{"compound": "orthorhombic Fe2Rh5Al", "space_group": "Pbam, no. 55", "method": "r²SCAN", "plasma frequency ω_p [eV]": 3.11, "root-mean-square Fermi velocity [×10⁵ m/s]": 2.94, "product of electrical resistivity ρ and carrier mean free path λ [×10⁻¹⁶ Ω m²]": 16.6, "lowest plasma frequency ω_p [eV]": 2.83, "largest principal plasma frequency [eV]": 3.47, "ρ × λ (best axis) [×10⁻¹⁶ Ω m²]": 14.0}
{"compound": "tetragonal Sc2TiN3", "space_group": "I4/mmm, no. 139", "method": "r²SCAN", "resistivity ρ_a at room temperature [uOhm cm]": 21, "ρ (I ∥ c) at room temperature [uOhm cm]": 15}
{"compound": "rhombohedral CuIn4SnS8", "space_group": "R3m, no. 160", "system": "at 300 K", "method": "r²SCAN", "third-order anharmonic force in classically sampled thermal configurations as a percent of the harmonic force": 21, "4ph percentage of the scattering rate of heat-carrying modes": 11, "percentage of lattice thermal conductivity from wave-like tunnelling": 10}
{"compound": "marcasite-type osmium diphosphide", "method": "r²SCAN", "electron polaron coupling constant α": 0.381, "E_b (electron polaron) [meV]": 18, "electron polaron mass [m_0]": 0.79, "hole Fröhlich coupling constant": 0.424, "hole polaron binding energy [meV]": 20, "polaron mass for holes [m_0]": 0.96}
{"compound": "monoclinic SrLaGa2", "space_group": "P21/m, no. 11", "method": "r²SCAN", "elastic stiffness constant C11 [GPa]": 60.4, "elastic stiffness constant C12 [GPa]": 20.3, "elastic stiffness constant C13 [GPa]": 27.4, "elastic stiffness constant C22 [GPa]": 87.4, "elastic stiffness constant C23 [GPa]": 22.6, "elastic stiffness constant C33 [GPa]": 71.5}
{"compound": "Ca3N2", "space_group": "R-3c", "system": "S on N's site", "method": "HSE", "remark": "further charges may be stable", "(0/+) thermodynamic transition level above the valence band edge [eV]": 1.70, "donor ionization energy (0/+) [eV]": 0.02}
{"compound": "Cmcm KCuO2 (110)/Cmcm BaPdS2 (110)", "method": "r²SCAN+rVV10 with HSE06 band edges", "VBM of the film relative to the substrate [eV]": -1.54, "CBM of the film relative to the substrate [eV]": 0.21}
{"compound": "CaGe3O4", "space_group": "P-62c", "method": "r²SCAN", "high-frequency dielectric constant ε_∞ (r2SCAN)": 5.17}
{"compound": "Ta5Al3", "space_group": "P-4m2", "method": "r²SCAN", "magnetic moment [μB per atom]": 0.00}
{"compound": "cubic ThMg2", "space_group": "Fd-3m, no. 227", "method": "r²SCAN", "electron–phonon coupling constant λ": 0.66, "percentage of the electron-phonon coupling constant λ from the three lowest branches [%]": 54, "T_c [K]": 1.7, "anisotropic superconducting transition temperature [K]": 1.8, "McMillan T_c [K]": 1.8, "Allen–Dynes T_c [K]": 1.9}
{"compound": "rhombohedral Ir2AgCu3Al2", "space_group": "R3m, no. 160", "system": "+1% biaxial strain in the (0001) plane", "method": "GGA-PBEsol", "average volume per atom [Å³ per atom]": 13.5}
{"compound": "CoTiV4O12", "space_group": "C2", "method": "r²SCAN+U", "Co atomic magnetic moment μ(Co) [μ_B]": 2.60}
{"compound": "rhombohedral CsBa7Bi3Se3", "space_group": "R3, no. 146", "system": "v_Se^{×} defect, Se-rich", "method": "r²SCAN+rVV10", "defect formation energy [eV]": 4.88}
{"compound": "monoclinic BaAuScSe3", "space_group": "P21/m, no. 11", "method": "r²SCAN+SOC", "remark": "The undoped crystal's own electrons and holes change the coefficient by 10 μV/K or more up to 10¹⁹ per cm³ at 600 K and up to 10²⁰ at 900 K, and the second set's often at heavier doping and lower temperature too. Those values, of which some even have their sign reversed, hang on the gap, and on giving electrons and holes the same relaxation time. r2SCAN usually makes a gap too narrow. HSE06 gives these bands a gap of 0.87 eV", "ratio of electrical conductivity to relaxation time at room temperature without doping [×10¹⁸ per Ω m s]": 0.0012, "ratio of electrical conductivity to relaxation time at 600 K without doping [×10¹⁸ per Ω m s]": 0.12, "ratio of electrical conductivity to relaxation time at 900 K without doping [×10¹⁸ per Ω m s]": 0.71}
{"compound": "triclinic C12H12Cl3FN4O3S", "space_group": "P1, no. 1", "method": "r²SCAN+rVV10", "number of 2p electrons per carbon atom in filled states": 2.6, "band center ε_2p − E_VBM of occupied C states [eV]": -5.29, "number of 1s electrons per hydrogen atom in filled states": 0.6, "band center ε_1s − E_VBM of occupied H states [eV]": -6.32, "number of 2p electrons per oxygen atom in filled states": 4.9, "band center ε_2p − E_VBM of occupied O states [eV]": -2.84}
{"compound": "SrCa2Ag", "space_group": "Pnma", "method": "r²SCAN", "magnetisation μ_0M [T]": 0.037, "spin polarization at the Fermi level [%]": 16}
{"compound": "ScMgAuZn", "space_group": "F-43m", "method": "r²SCAN", "density of states at the Fermi level [per eV per atom]": 0.52}
{"compound": "rhombohedral SrLa2Pt", "space_group": "R3m, no. 160", "method": "r²SCAN", "reflectivity at 450 nm [%]": 46, "reflectivity at 550 nm [%]": 54, "reflectivity at 633 nm [%]": 59, "reflectivity at 650 nm [%]": 59}
{"compound": "monoclinic C7H8N2O", "space_group": "C2/c, no. 15", "method": "r²SCAN+rVV10", "E_hull [meV per atom]": 167, "atomization energy per atom [eV atom⁻¹]": 4.90, "crystal density [g cm⁻³]": 1.40}
{"compound": "trigonal SnGe2", "space_group": "P-3, no. 147", "method": "r²SCAN", "magnetic moment [μB per atom]": 0.00}
{"compound": "tetragonal MnFeAl2", "space_group": "I4/mmm, no. 139", "system": "double counting: fixed, bands: r2scan, kelvin: 600", "method": "r²SCAN+DMFT at 600 K with a fixed double counting, paramagnetic", "gap in the paramagnetic DMFT spectral function [eV]": 0.0, "largest persistent on-site moment along one axis in the paramagnetic DMFT solution [μ_B]": 1.90, "maximum DMFT instantaneous local moment √⟨m_z²⟩ [μ_B]": 2.46}
{"compound": "rhombohedral Hf2TiN2", "space_group": "R-3m, no. 166", "system": "+1.12% shear strain between [0001] and [1-100]", "method": "HSE03+SOC", "calculated E_g [eV]": 0.00}
{"compound": "Bi4Sb3Te", "space_group": "Pm", "system": "(10-1) surface", "method": "r²SCAN+rVV10", "surface energy per unit area [J/m²]": 0.36}
{"compound": "triclinic BaLaMnNbO6", "space_group": "P1, no. 1", "method": "r²SCAN+U", "magnetic moment [μB per atom]": 0.00}
{"compound": "gallium arsenide", "system": "v_Ga–Mg_Ga pair", "method": "r²SCAN", "remark": "Mg_Ga–v_Ga can rearrange into a lower defect", "metastable (2−/−) thermodynamic transition level above the valence band edge [eV]": 0.30}
{"compound": "monoclinic Au8Zn2Ge", "space_group": "Cm, no. 8", "method": "r²SCAN", "V_zz(Zn) [×10²¹ V/m²]": -3.91, "electric field gradient asymmetry η at the zinc nucleus": 0.62, "Zn quadrupolar coupling constant C_Q (absolute value) [MHz]": 11.5, "highest nuclear quadrupole resonance frequency of zinc [MHz]": 3.25, "V_zz(Ge) [×10²¹ V/m²]": 2.59, "electric field gradient asymmetry η at the germanium nucleus": 0.30}
{"compound": "tetragonal Sc5Au2Sb", "space_group": "I4/mcm, no. 140", "method": "r²SCAN", "shear modulus μ [GPa]": 33.8, "Young's modulus [GPa]": 89.0, "lateral contraction ratio ν": 0.32, "crystal density [g cm⁻³]": 7.03, "bulk modulus −V(∂P/∂V) [GPa]": 80.6, "universal anisotropy index (5G_V/G_R + K_V/K_R − 6)": 0.65}
{"compound": "trigonal Ca2ZrN2", "space_group": "P-3m1, no. 164", "method": "r²SCAN+rVV10", "interlayer sliding barrier [meV Å⁻²]": 1.94, "interlayer slip barrier (harder-to-shear interface if there are two) [meV Å⁻²]": 1.94}
{"compound": "tetragonal Sc2TcCu", "space_group": "P4/mmm, no. 123", "method": "phonons alone in r²SCAN, at 300 K", "electron MFP at room temperature (r²SCAN, incl. SOC correction if any) [nm]": 7.3, "r2SCAN electron-phonon resistivity at room temperature, SOC-corrected where applicable [uOhm cm]": 17.69}
{"compound": "rhombohedral magnesium nitride chloride", "space_group": "R-3m, no. 166", "method": "r²SCAN", "average volume per atom [Å³ per atom]": 13.9}
{"compound": "tetragonal Zr5TaSi4", "space_group": "P4/m, no. 83", "system": "+1.2% biaxial strain in the (001) plane", "method": "PET-OMAD-S (machine-learned potential)", "average volume per atom [Å³ per atom]": 17.9}
{"compound": "FrGdGeS4", "space_group": "P212121", "method": "r²SCAN+rVV10", "distance between the nearest germanium and sulfur atoms [Å]": 2.18, "distance between the nearest gadolinium and sulfur atoms [Å]": 2.80, "distance between the nearest francium and sulfur atoms [Å]": 3.47}